Computed values

* cubic YB12(110)/cubic Lu2Sn2O7(110) interface: r²SCAN+rVV10 with HSE06 band edges (remark: this method failed a lab check: a barrier's change between two metals on one substrate) n-type barrier height 1.22 eV, p-type barrier height 3.23 eV
* monoclinic GeSi2O6 (C2/c, #15): r²SCAN + spin-orbit coupling r2SCAN+SOC band gap 5.40 eV
* orthorhombic Cu4Er3Si4 (Immm, #71): DFT (r2SCAN) (remark: 4f levels left out) calculated energy gap 0.00 eV
* monoclinic Ti3Ca2O8 (C2/m, #12), n-type conduction: HSE06 + spin-orbit coupling peak τ-scaled power factor σS²/τ at 300 K 15 ×10¹⁰ W/(m K² s), peak τ-scaled power factor σS²/τ at 600 K 32 ×10¹⁰ W/(m K² s), peak τ-scaled power factor σS²/τ at 900 K 43 ×10¹⁰ W/(m K² s)
* tetragonal Ni2GdP2 (I4/mmm, #139): DFT (r2SCAN) net spin moment 1.40 μ_B/atom
* orthorhombic NpLiSbS4 (Imma, #74): r²SCAN+rVV10 calculated direct gap Eg^dir 0.53 eV, calculated Eg (with SOC) 0.48 eV
* monoclinic La2C2F (C2/c, #15): DFT (r2SCAN) enthalpy of formation -1.45 eV/atom
* Pd2F5 (C2/c): DFT (r2SCAN) net spin moment 0.00 μ_B/atom
* tetragonal Ca2SrBaAs2O (I4mm, #107), on the lattice of BaSrCa2Sb2O: hybrid DFT (HSE06) mean nearest-neighbour (NN) spacing 2.792 Å, average nearest-neighbor distance at the 9-coordinate As site 3.410 Å
* monoclinic Ni2CaO4 (P2/c, #13), neutral Ca vacancy (VCa), site 2e at 0 0.14 0.25, Ca-rich: r²SCAN+U defect formation energy 7.59 eV
* orthorhombic FeYO3, at 600 K: r²SCAN+U lattice component of thermal conductivity (κl) 3.0 W/m·K, phonon thermal conductivity of the isotopically pure crystal 3.0 W/m·K, κL at 100 nm grain size 2.6 W/m·K, phonon thermal diffusivity Dph 0.88 mm²/s, constant-volume heat capacity 3.44 MJ/(m³ K), heat-capacity-weighted anharmonic linewidth (% of frequency) 5.4
* orthorhombic HfCuTlSe3 (Cmcm, #63), at 300 K: DFT (r2SCAN) third-order force as a percentage of the second-order force for classical thermal displacements 22, percentage contribution of four-phonon processes to the scattering of heat-carrying phonons 21, tunnelling contribution as a percentage of thermal conductivity 16
* InAl2As3 (Cc), Sn on In's site: r²SCAN+rVV10 with HSE06 band edges FWHM at 300 K of the luminescence from hole capture by a centre of charge 0 0.25 eV
* LiNp4O12 (P-1): r²SCAN+U 6d-projected electron count per Np site in the occupied bands 1.5, VBM-referenced center of mass of the occupied Np 6d partial DOS -3.82 eV, 5f-projected electron count per Np site in the occupied bands 3.6, VBM-referenced center of mass of the occupied Np 5f partial DOS -1.87 eV, 2p-projected electron count per O site in the occupied bands 4.4, VBM-referenced center of mass of the occupied O 2p partial DOS -2.88 eV
* Hg3SeS2 (Cc), (001) surface, ending in half a plane of Hg over SeS2: r²SCAN+rVV10 work function 5.34 eV
* tetragonal BiIn2P (I-42d, #122): hybrid DFT (HSE06) (remark: without spin-orbit coupling) calculated energy gap 0.00 eV